{"compound": "intermetallic SrLaAgIn", "space_group": "F-43m", "system": "(110) facet, d_slab = 5.5 Å", "method": "HSEsol+SOC", "remark": "doubtful: it includes the strain energy of another functional's geometry", "surface formation energy [J m⁻²]": 0.63}
{"compound": "ZrNi2Pt", "space_group": "Cmcm", "method": "r²SCAN", "plasma energy ħω_p [eV]": 2.46, "RMS Fermi velocity [×10⁵ m/s]": 3.16, "ρλ [×10⁻¹⁶ Ω m²]": 35.0, "lowest Drude plasma frequency [eV]": 2.11, "maximum plasma energy ħω_p [eV]": 2.86, "product of resistivity and electron mean free path along the most favourable axis [×10⁻¹⁶ Ω m²]": 20.5}
{"compound": "Zn4(NH2)2ClF5", "space_group": "Pm", "system": "(011) facet", "method": "r²SCAN", "surface formation energy [J m⁻²]": 0.24}
{"compound": "NaFeSb2O6", "space_group": "R3", "system": "cell parameters taken from NaFeBi2O6", "method": "GGA-PBEsol", "remark": "doubtful: the gap is so narrow that the bands may be crossed or inverted", "calculated bandgap energy [eV]": 0.07}
{"compound": "single-layer ZrNCl contacted by Nb(100)", "method": "r²SCAN+rVV10", "remark": "the sheet didn't stay whole", "unrelaxed separation energy per unit area [J m⁻²]": 1.166, "equilibrium interlayer distance deq [Å]": 2.487, "contact work function [eV]": 3.752, "ΔE_vac on adding the sheet [eV]": 0.740}
{"compound": "Zr2TiSnS2Se6", "space_group": "P1", "method": "r²SCAN+D3(BJ)", "near-Fermi-level density of states (DOS, window half-width ≈ 0.4 eV) [states/eV per atom]": 0.175}
{"compound": "K2MgSn2S6 (potassium magnesium tin sulfide)", "space_group": "C2/m", "method": "r²SCAN+rVV10 shifted to the HSE06 gap", "zero-frequency electronic refractive index": 2.25, "electronic dielectric constant": 5.05, "refractive index at 589 nm": 2.36, "birefringence Δn at long wavelengths": 0.129, "birefringence Δn at 589 nm": 0.170, "Abbe number (νd)": 14}
{"compound": "GeSnO3", "space_group": "Pm-3m", "method": "GGA-PBEsol", "median of the optical transition energies [eV]": 4.518}